First-principles data

Within DFT (PBEsol), SrCaO2 in Pnma is found to have a volume of the conventional unit cell of 247.6 Å³ and a number of formula units Z of 4.
Within DFT (PBE), HfTi₂VSi₄ in Pmmm, #47 is found to have a conventional cell volume of 119.7 Å³, a number of formula units Z of 1 and a volume per atom of 14.97 Å³.
NbNi₄IrCuTe₂ in I-4m2, #119 was studied in DFT (r2SCAN), where its cell volume V (Z = 2) equals 300.4 Å³.
MnCoAsF in Pmm2, #25 was studied in r²SCAN+rVV10, where its volume of the unit cell (Z = 18) equals 979.9 Å³.
ordered HgSe₀.₈S₀.₂ in R3m, #160 was studied in r²SCAN+rVV10, where its volume of the conventional unit cell (hexagonal axes) equals 849.0 Å³ and its number of atoms in the cell equals 30.
RhB in I4₁md, #109 was studied in rev-vdW-DF2, where its cell volume V equals 83.04 Å³, its number of formula units Z equals 4 and its volume per atom equals 10.38 Å³.
Within DFT (PBEsol), CoAu₂CuSn₂ in Immm, #71 (remark: not the ground state) is found to have a unit cell volume of 206.6 Å³ and a number of atoms in the cell of 12.
Within DFT (r2SCAN), AlB3SbAs3 in Cm is found to have a volume of the conventional unit cell of 274.4 Å³ and a number of atoms in the cell of 16.
Within DFT (r2SCAN), Cu₂C₃S₃ in P-1, #2 is found to have a volume of the unit cell (Z = 2) of 235.7 Å³ and a volume per atom of 14.73 Å³.
Within r²SCAN+U+rVV10, Rb2LiMoCl6 in R3 is found to have a conventional cell volume (hexagonal axes) of 2305 Å³ and a number of formula units Z of 9.
AgSnSb in Pbca, #61 was studied in DFT (PBEsol), where its unit cell volume (Z = 8) equals 587.5 Å³.
Within DFT (PBE), Ti₃Pb₃S₂O₂ in C2, #5 is found to have a cell volume (Z = 2) of 403.3 Å³.